chalcopyrite magnesium silicon arsenide; MS-B86bl; cell volume: 382.8 Å³; number of atoms in the cell: 16
ZrCuIn2 (P4/mmm); r²SCAN; cell volume (Z = 1): 77.53 Å³
NaIn2AlTe4 (I222); r2SCAN+rVV10; cell volume (Z = 2): 486.7 Å³
Al8As7Sb (Pm, #6); GFN1-xTB (tight binding); cell volume: 353.4 Å³; number of formula units Z: 1; volume per atom: 22.09 Å³
lithium strontium tin nitride (Li4Sr3Sn2N6) (C2/m, #12); r²SCAN; cell volume (30 atoms): 435.1 Å³
Ti2VO6 (P42/mnm); r2SCAN+U; cell volume: 184.3 Å³; number of atoms in the cell: 18; volume per atom: 10.24 Å³
B4Ge (R-3m, #166); PET-OMat-S (machine-learned potential); cell volume (hexagonal axes): 431.2 Å³; number of formula units Z: 9; volume per atom: 9.581 Å³
Sc2InGa2 intermetallic (P4/mbm, #127); r²SCAN; cell volume (Z = 2): 198.2 Å³